Calculated properties

Crystal, Space group, System, Functional, Remark, Result, experimental value
PbSrBa2Te2S2, No. 10, -, MS2, doubtful: the cell and its end members may not have kept one structure, alloy formation enthalpy from the P2/m parent compounds Ba2SrPbTe4 and Ba2SrPbS4 71.73 meV atom⁻¹, -
nickel antimonide (Ni5Sb), No. 65, Mössbauer hyperfine parameters of 121Sb, r2SCAN meta-GGA, -, Sb Mössbauer isomer shift with respect to InSb 3.15 mm/s; signed quadrupole coupling constant (QCC) of Sb -0.81 mm/s; main component Vzz of the EFG tensor at Sb 1.84 ×10²¹ V/m²; Sb quadrupolar asymmetry parameter ηQ 0.06, -
Li2GeF6, No. 150, -, DFT (PBEsol), without LO-TO splitting, highest optical phonon frequency at Γ 623 1/cm, -
strontium gold copper silicide (SrAuCuSi2), No. 119, "(1 0 0)-oriented surface, 6.4 Å thick film", WC, -, E_vac − EF 3.5 eV, -
BiTa2O6F, Imma, electrons, HSE06+SOC, -, "(PF/τ)_max (300 K, abs(S) ≥ 100 μV/K) 3.4 ×10¹⁰ W/(m K² s)", -
NaNbO3, Pmn21, -, HSE06 hybrid DFT, -, computed bandgap 3.8 eV, NaNbO3 (Pbcm): band gap = 3.4 eV (approximate typical value)
ordered Ba1.5Sr1.5SbN, No. 194, holes in the valence band, r2SCAN+SOC, "The undoped crystal's own electrons and holes change the coefficient by 10 μV/K or more up to 10¹⁸ per cm³ at 900 K, and the second set's often at heavier doping and lower temperature too. Those values hang on the gap, and on giving electrons and holes the same relaxation time. r2SCAN usually makes a gap too narrow. HSE06 gives these bands a gap of 1.25 eV", highest power factor normalised by the relaxation time at 600 K 12 ×10¹⁰ W/(m K² s); highest power factor normalised by the relaxation time at 900 K 19 ×10¹⁰ W/(m K² s), -
cesium uranium oxide (Cs2UO4), No. 139, "Nb incorporated on the U sublattice, on 1 of 5 sublattice sites", PBEsol+U, -, cell spin magnetic moment 0.997 μB; maximum atom-resolved spin moment 0.146 μB, -
titanium gallium antimonide (TiGaSb), No. 129, -, r2SCAN meta-GGA, -, main component Vzz of the EFG tensor at Ti 0.44 ×10²¹ V/m²; Ti quadrupolar asymmetry parameter ηQ 0.00; magnitude of CQ(Ti) 2.60 MHz; highest Ti NQR frequency 0.558 MHz; main component Vzz of the EFG tensor at Ga -1.07 ×10²¹ V/m²; Ga quadrupolar asymmetry parameter ηQ 0.00, -
RbBrF2, No. 194, -, LDA (VWN), -, computed bandgap 2.7 eV, -
magnesium cobalt oxide (MgCo4O8), No. 5, -, HSE06 hybrid DFT, -, maximum absolute site-projected moment within Co spheres 1.05 μB, -
cubic lead(111) covered by cubic triiron aluminide (111), -, -, r2SCAN+rVV10, -, W_sep 1.94 J/m²; shortest film–substrate distance 2.69 angstrom; contact potential difference Φ(Fe3Al) − Φ(Pb) 0.112 eV, -
rhodium cobalt antimonide (Rh2CoSb), No. 139, -, r2SCAN meta-GGA, -, second-order elastic constant C11 282 GPa; second-order elastic constant C12 141 GPa; second-order elastic constant C13 168 GPa; second-order elastic constant C33 298 GPa; second-order elastic constant C44 95.1 GPa; second-order elastic constant C66 115 GPa, -
Zr-Ti-Mn-Ir compound ZrTiMnIr, No. 216, -, r2SCAN meta-GGA, -, number of 5d electrons per iridium atom in filled states 7.9; centre of gravity of the occupied Ir 5d states with respect to the Fermi energy -4.01 eV, -
rubidium cobalt plutonium oxide (Rb2CoPu3O12), No. 2, -, r2SCAN+U, -, volume per atom 16 Å^3/atom, -
(NH4)2FeF5·H2O, No. 60, -, HSE06 hybrid DFT, -, computed direct gap Eg^dir 5.14 eV, -